{"compound": "niobium-germanium (Nb3Ge)", "space_group": "P42/n", "expt.": "Nb3Ge (Pm-3n): Sommerfeld coefficient 30 mJ/(mol K²) (crystalline, heat capacity); Nb3Ge (β-W type, Pm-3n): density 8.47 g/cm³ (X-ray density)", "method": "r²SCAN", "convex hull distance ΔE_hull [meV per atom]": 7, "E_coh [eV/atom]": 6.17, "D(EF) [per eV per atom]": 0.60, "Sommerfeld parameter γ from the bare DOS at EF [mJ/(mol K²)]": 5.68, "ρ [g/cm³]": 8.34}
{"compound": "Mo4Ta5Ti", "space_group": "P4/mmm", "method": "r²SCAN", "convex hull distance ΔE_hull [meV per atom]": 31, "E_coh [eV/atom]": 6.84, "D(EF) [per eV per atom]": 0.92, "Sommerfeld parameter γ from the bare DOS at EF [mJ/(mol K²)]": 21.6, "ρ [g/cm³]": 13.18, "formation energy E_f calculated with spin–orbit coupling (SOC) [eV/atom]": -0.144}
{"compound": "W2PdPt3", "space_group": "Pmm2", "method": "r²SCAN", "convex hull distance ΔE_hull [meV per atom]": 0.0, "E_coh [eV/atom]": 6.47, "D(EF) [per eV per atom]": 0.54, "Sommerfeld parameter γ from the bare DOS at EF [mJ/(mol K²)]": 7.68, "ρ [g/cm³]": 19.44, "formation energy E_f calculated with spin–orbit coupling (SOC) [eV/atom]": -0.264}
{"compound": "Hf2NiLaN4", "space_group": "Cmcm", "method": "r²SCAN", "convex hull distance ΔE_hull [meV per atom]": 28, "E_coh [eV/atom]": 6.58, "D(EF) [per eV per atom]": 0.23, "Sommerfeld parameter γ from the bare DOS at EF [mJ/(mol K²)]": 4.40, "ρ [g/cm³]": 10.13, "formation energy E_f calculated with spin–orbit coupling (SOC) [eV/atom]": -1.520}
{"compound": "Ni2Pt9Au", "space_group": "P4/mmm", "method": "r²SCAN", "convex hull distance ΔE_hull [meV per atom]": 34, "E_coh [eV/atom]": 5.36, "D(EF) [per eV per atom]": 1.21, "Sommerfeld parameter γ from the bare DOS at EF [mJ/(mol K²)]": 34.3, "ρ [g/cm³]": 19.36, "formation energy E_f calculated with spin–orbit coupling (SOC) [eV/atom]": -0.031}
{"compound": "Zr6FeBi2", "space_group": "P-62m", "method": "r²SCAN", "convex hull distance ΔE_hull [meV per atom]": 0.0, "E_coh [eV/atom]": 5.16, "D(EF) [per eV per atom]": 0.63, "Sommerfeld parameter γ from the bare DOS at EF [mJ/(mol K²)]": 13.23, "ρ [g/cm³]": 8.44, "formation energy E_f calculated with spin–orbit coupling (SOC) [eV/atom]": -0.315}
{"compound": "Bi3PtPd4Sr2", "space_group": "P-4m2", "method": "r²SCAN", "convex hull distance ΔE_hull [meV per atom]": 78, "E_coh [eV/atom]": 3.81, "D(EF) [per eV per atom]": 0.54, "Sommerfeld parameter γ from the bare DOS at EF [mJ/(mol K²)]": 12.6, "ρ [g/cm³]": 9.92, "formation energy E_f calculated with spin–orbit coupling (SOC) [eV/atom]": -0.509}
{"compound": "GaZrRh2", "space_group": "Fm-3m", "method": "r²SCAN", "convex hull distance ΔE_hull [meV per atom]": 40, "E_coh [eV/atom]": 5.76, "D(EF) [per eV per atom]": 0.79, "Sommerfeld parameter γ from the bare DOS at EF [mJ/(mol K²)]": 7.48, "ρ [g/cm³]": 9.79}
{"compound": "MgTi4Se8", "space_group": "R-3m", "method": "r²SCAN", "convex hull distance ΔE_hull [meV per atom]": 20, "E_coh [eV/atom]": 4.46, "D(EF) [per eV per atom]": 0.47, "Sommerfeld parameter γ from the bare DOS at EF [mJ/(mol K²)]": 14.6, "ρ [g/cm³]": 4.84}
{"compound": "Mn3O2F4", "space_group": "C2", "method": "r2SCAN+U", "convex hull distance ΔE_hull [meV per atom]": 49, "D(EF) [per eV per atom]": 0.16, "Sommerfeld parameter γ from the bare DOS at EF [mJ/(mol K²)]": 3.42, "ρ [g/cm³]": 4.29}
{"compound": "SnAuS2", "space_group": "R-3m", "method": "r2SCAN+rVV10", "convex hull distance ΔE_hull [meV per atom]": 174, "E_coh [eV/atom]": 3.58, "D(EF) [per eV per atom]": 0.43, "Sommerfeld parameter γ from the bare DOS at EF [mJ/(mol K²)]": 4.04, "ρ [g/cm³]": 6.21, "formation energy E_f calculated with spin–orbit coupling (SOC) [eV/atom]": -0.203}
{"compound": "CrSiAsO", "space_group": "P4/nmm", "method": "r²SCAN", "convex hull distance ΔE_hull [meV per atom]": 684, "E_coh [eV/atom]": 4.13, "D(EF) [per eV per atom]": 0.13, "Sommerfeld parameter γ from the bare DOS at EF [mJ/(mol K²)]": 1.20, "ρ [g/cm³]": 3.97}